Simulation summary

r2SCAN predicts that ScRhGe (Pnma) has a unit cell volume (Z = 4) of 199.7 Å³.